{"formula": "Ni3Hf gate electrode on a-HfO2", "xc": "r²SCAN with HSE06 band edges", "remark": "a learned potential made the glass; doubtful", "hole barrier [eV]": 3.935}
{"formula": "monoclinic N10 Si7 Sr1", "sg": "No. 7", "xc": "r2SCAN meta-GGA", "powder d [pm/V]": 0.77, "largest d with pump and harmonic polarised alike [pm/V]": 1.64, "Miller ratio [pm/V]": 0.030}